Calculated properties

At the MS2 level, trigonal TaPtSe4 (P-3m1, #164) (1 + 1 superlattice) (remark: doubtful: it includes the strain energy of another functional's geometry) shows an energy of formation of -0.55 eV/atom.
At the r²SCAN+rVV10 level, monoclinic SnSiSe3 (P21/c, #14) shows an energy of formation of -0.48 eV/atom.
At the r²SCAN+U level, LiTl2CeBr6 (P21/c) shows an energy of formation of -1.64 eV/atom.
According to B3LYP, L12-ordered CrPt3 has an energy of formation of -0.34 eV/atom.
At the r²SCAN level, PtPbSb (P2/m) shows an energy of formation of -0.37 eV/atom.
According to PET-MAD-S 1.6 (machine-learned potential), SrRu2SiP (I4mm) has an energy of formation of -0.90 eV/atom.
At the r²SCAN+U+rVV10 level, trigonal CsBaCrCl6 (P312, #149) shows an energy of formation of -2.05 eV/atom.
At the GGA-PBEsol level, orthorhombic Rh3Al5 (Fmm2, #42) shows an energy of formation of -0.68 eV/atom.
According to r²SCAN+rVV10, MgB2C2 (Pnnm) (remark: doubtful: it includes the strain energy of another functional's geometry) has an energy of formation of -0.26 eV/atom.
According to r²SCAN, cubic Co12Pt17 (I-43m, #217) has an energy of formation of -0.08 eV/atom.
At the r²SCAN level, trigonal CsNaHgF6 (P312, #149) shows an energy of formation of -1.95 eV/atom.
At the r²SCAN level, orthorhombic K2SrCdSb2 (Pmc21, #26) shows an energy of formation of -0.79 eV/atom.
At the r²SCAN level, Y3RhAg2Ga3 (P-62m) shows an energy of formation of -0.62 eV/atom.
At the r²SCAN+rVV10 level, tetragonal CdIn2Te4 (I-42m, #121) shows an energy of formation of -0.47 eV/atom.
According to mBEEF, orthorhombic KLi2SbSe2S2 (Fmm2, #42) has an energy of formation of -0.98 eV/atom.
According to r²SCAN+rVV10, triclinic C22H20N4O6 (P-1, #2) has an energy of formation of -0.21 eV/atom.
According to r²SCAN, monoclinic Rb3GdF6 (C2/m, #12) has an energy of formation of -3.50 eV/atom.
According to r²SCAN, orthorhombic TiVO4 (Pmc21, #26) has an energy of formation of -2.91 eV/atom.
According to r²SCAN-L, TiNbIn2 (P4/mmm) (remark: doubtful: it includes the strain energy of another functional's geometry) has an energy of formation of -0.10 eV/atom.
At the r²SCAN+D3(BJ) level, trigonal VPtS3Se (P3m1, #156) (spins ferromagnetic) shows an energy of formation of -0.72 eV/atom.
At the SevenNet-0 (machine-learned potential) level, tetragonal Sn3Sb (I-42d, #122) shows an energy of formation of 0.02 eV/atom.
At the r²SCAN-L level, Ni2AuSn (Cmcm) (remark: doubtful: it includes the strain energy of another functional's geometry) shows an energy of formation of -0.05 eV/atom.
At the GGA-PBEsol level, trigonal CaGe2S3 (P-3m1, #164) shows an energy of formation of -0.88 eV/atom.
According to r²SCAN, orthorhombic Co6AgRu2Al6 (Fmmm, #69) (remark: doubtful: it includes the strain energy of another functional's geometry) has an energy of formation of -0.38 eV/atom.